Computed values

When monoclinic zinc phosphorus trisulfide (C2/m) is calculated with r²SCAN+rVV10, the volume of the conventional unit cell (20 atoms) is 395.8 Å³. When orthorhombic Cu₂Ca₃O₅ (Immm) is calculated with r²SCAN+U, the unit cell volume is 242.8 Å³, the number of formula units Z is 2 and the volume per atom is 12.14 Å³. We ran HSE12 on tetragonal Hg₂BC₂ (I4/mmm) and found that its unit cell volume (10 atoms) is 137.7 Å³. We ran DFT-PBEsol on AgInSTe (I212121) and found that its unit cell volume (Z = 4) is 448.4 Å³ and its volume per atom is 28.03 Å³. When Mg3CdSe4 (R-3m) is calculated with DFT-PBEsol, the unit-cell volume (hexagonal axes) is 499.4 Å³ and the number of formula units Z is 3. We ran r²SCAN+rVV10 on LiGeSbTe3 (Cm) and found that its volume of the conventional unit cell is 335.5 Å³, its number of atoms in the cell is 12 and its volume per atom is 27.96 Å³. When double perovskite TiCa₂SiO₆ is calculated with DFT-PBE, the unit cell volume is 419.2 Å³, the number of formula units Z is 4 and the volume per atom is 10.48 Å³. When orthorhombic MgSb (Pbca) is calculated with r²SCAN+rVV10, the volume of the conventional unit cell is 452.0 Å³, the number of formula units Z is 8 and the volume per atom is 28.25 Å³. We ran DFT-HSE06 on triclinic V₂Ni₆O₉ (P1̄) and found that its cell volume V (Z = 1) is 163.0 Å³. When hexagonal HgTa₃₆Si₁₇C₁₈ (P6̄m2) is calculated with DFT-r2SCAN, the unit cell volume is 994.3 Å³ and the number of formula units Z is 1. When trigonal Be₂₄Sc₂C₉N₆ (P3̄1m) is calculated with DFT-r2SCAN, the volume of the conventional unit cell is 299.7 Å³ and the number of atoms in the cell is 41. When Pd5PtAl6 (Immm) is calculated with DFT-r2SCAN, the cell volume V is 341.5 Å³ and the number of atoms in the cell is 24. We ran PET-MAD-S 1.6 (machine-learned potential) on tetragonal AlCuPt₂ (P4/mmm) and found that its unit cell volume is 55.45 Å³ and its number of formula units Z is 1. When tetragonal V₂TiTaSi₂ (P4mm) is calculated with DFT-PBEsol, the unit cell volume (6 atoms) is 85.61 Å³ and the volume per atom is 14.27 Å³. When orthorhombic MoTi₂Ge₆ (C222) is calculated with DFT-PBEsol, the cell volume (Z = 2) is 273.6 Å³. When monoclinic GaIn₃N₃Sb (Pm) is calculated with DFT-PBEsol, the volume of the conventional unit cell is 151.0 Å³ and the number of atoms in the cell is 8. When monoclinic PuLuO₄ (C2/m) is calculated with DFT-r2SCAN, the cell volume V (12 atoms) is 146.5 Å³. When monoclinic Rb₂GeBr₄ (P2₁/m) is calculated with DFT-r2SCAN, the unit cell volume is 515.8 Å³, the number of formula units Z is 2 and the volume per atom is 36.84 Å³. When trigonal AlBNP (P3m1) is calculated with DFT-PBEsol, the volume of the unit cell is 45.74 Å³ and the number of atoms in the cell is 4. We ran DFT-PBEsol on C3Si (P-4m2) and found that its unit cell volume (Z = 1) is 31.79 Å³ and its volume per atom is 7.947 Å³. When tetragonal Ga₂Cr₅Zr (P4̄m2) is calculated with DFT-HSE06, the cell volume V is 106.4 Å³, the number of formula units Z is 1 and the volume per atom is 13.30 Å³. We ran DFT-r2SCAN on Cs2AcNp3O12 (C2/m) and found that its unit cell volume (36 atoms) is 679.7 Å³ and its volume per atom is 18.88 Å³. We ran MS0 on fergusonite lutetium tantalate (C2/c) and found that its cell volume (24 atoms) is 285.1 Å³. When rhombohedral KBOC (R3m) is calculated with HSEsol, the unit cell volume (hexagonal axes, 60 atoms) is 767.4 Å³. When tetragonal Ni₂YSi₂ (I4/mmm) is calculated with DFT-PBEsol, the unit cell volume (10 atoms) is 145.6 Å³. When orthorhombic Hg₂AgBSe₄ (Pmn2₁) is calculated with DFT-PBEsol, the unit cell volume (16 atoms) is 374.3 Å³ and the volume per atom is 23.39 Å³. We ran DFT-r2SCAN on tetragonal CaNaAsO₄ (I4̄) and found that its volume of the unit cell is 244.6 Å³ and its number of atoms in the cell is 14. We ran PW91 on 2H-cuprous aluminate (P6₃/mmc) and found that its unit cell volume (Z = 2) is 82.09 Å³. When monoclinic Tl₁₁MgCs (C2/m) is calculated with r²SCAN+rVV10, the unit-cell volume is 790.1 Å³ and the number of atoms in the cell is 26. When rhombohedral copper indium telluride (R3m) is calculated with DFT-r2SCAN, the unit-cell volume (hexagonal axes) is 363.4 Å³ and the number of atoms in the cell is 12. We ran DFT-PBEsol on orthorhombic Pd₂CoTi₃Ge₃ (Amm2) and found that its unit-cell volume is 262.7 Å³, its number of formula units Z is 2 and its volume per atom is 14.59 Å³. When rhombohedral Sr₂OCN₂ (R3̄m) is calculated with DFT-r2SCAN, the volume of the unit cell (hexagonal axes, 18 atoms) is 303.8 Å³.